Computed values

Sr$_{3}$W$_{2}$O$_{3}$N$_{4}$ in Fmm2 was studied in HSE06 with spin-orbit coupling, where its HSE06 band-gap energy (SOC included) equals 1.66 eV, its HSE06 spin splitting at the valence band maximum equals 0.000 meV, its linear spin-splitting coefficient at the valence band maximum (HSE06) equals 0.01 eV Å, its Rashba character of the spin texture around the valence band maximum in HSE06 equals 0.00 %, its HSE06 spin splitting at the conduction band minimum equals 348 meV and its valley splitting at the valence band maximum (HSE06) equals 0.000 meV.
Pb2MgTeO6 in Fm-3m was studied in HSE06 with spin-orbit coupling, where its HSE06 band-gap energy (SOC included) equals 3.82 eV, its HSE06 spin splitting at the valence band maximum equals 0.000 meV, its linear spin-splitting coefficient at the valence band maximum (HSE06) equals 0.00 eV Å, its Rashba character of the spin texture around the valence band maximum in HSE06 equals 0.00 %, its HSE06 spin splitting at the conduction band minimum equals 0.000 meV and its linear spin-splitting coefficient at the conduction band minimum (HSE06) equals 0.00 eV Å.